Calculated properties

[r2SCAN] cubic ZrAuGa (space group F-43m, #216): bulk modulus = 129 GPa
[PBEsol] orthorhombic LaNi2PN (space group Cmcm, #63): bulk modulus = 172 GPa
[r2SCAN] HfTi2Rh3 (space group P4/mmm): partial DOS of Hf 5d states at E_F per eV and Hf atom = 0.90, partial DOS of Ti 3d states at E_F per eV and Ti atom = 0.89, partial DOS of Rh 4d states at E_F per eV and Rh atom = 0.47
[PET-OMat-S (machine-learned potential)] ZrMoN (space group P4/nmm): lowest zone-center optical phonon frequency (negative if imaginary) = 127.5 cm-1
[r2SCAN] monoclinic KOH (potassium hydroxide) (space group P21/c, #14): magnitude of e²qQ/h at the O site = 7.49 MHz, highest O NQR frequency = 2.25 MHz, electric field gradient V_zz at H = 3.90 ×10²¹ V/m², (V_xx − V_yy)/V_zz at the H site = 0.00, magnitude of e²qQ/h at the H site = 0.270 MHz, highest H NQR frequency = 0.202 MHz
[r2SCAN+SOC] TiMoGe (space group I4/mmm): computed bandgap = 0.00 eV
[r2SCAN+rVV10 shifted to the HSE06 gap] CsCuCl2 (space group R-3m): long-wavelength limit of the optical refractive index n_∞ = 1.49, optical dielectric constant = 2.21, optical constant n at 589 nm = 1.50, long-wavelength birefringence = 0.068, birefringence at 589 nm = 0.070, Abbe value = 39
[r2SCAN + SOC] monoclinic PdC6N2H18Cl2 (space group C2/m, #12): hole-band spin splitting = 0.00 meV, spin-splitting parameter α of the valence band = 0.00 eV Å, conduction band spin-splitting energy = 0.00 meV, spin-splitting parameter α of the conduction band = 0.00 eV Å
[r2SCAN] tetragonal Na4IrO4 (space group I4/m, #87): minimum iridium–oxygen bond distance d_min = 1.91 angstrom, minimum sodium–oxygen bond distance d_min = 2.27 angstrom
[r2SCAN+rVV10] Co5Al2Te3 (space group P63mc) (remark: the magnetic order is undecided): maximum magnetic moment on an individual atom = 2.02 μB, spontaneous magnetization = 0.26 T, unsigned degree of spin polarisation at E_F = 9 %, energy by which FM order is favored over the best competing order = 0.0 meV per magnetic atom
[HSE06] wurtzite zinc oxide (space group P63mc, #186), aluminum substituting for zinc (remark: further charges may be stable): charge-state transition level (0/+) under the CBM = 0.03 eV [experiment: ZnO (P63mc): defect level below the conduction band 53 meV, or 0.053 eV (for Al, donor, two-electron satellite photoluminescence)]
[r2SCAN] tetragonal BaMg2Ge2 (space group I4/mmm, #139), single tantalum impurity atom (remark: it replaces Mg): E_sol at the solubility limit = 1.04 eV, volume change = -4.4 Å³ per solute atom